Calculated properties

keutschite (Cu2AgAsS4) | GGA-PBEsol (remark: doubtful) | κ_L,c(300 K): 1.316 W/m·K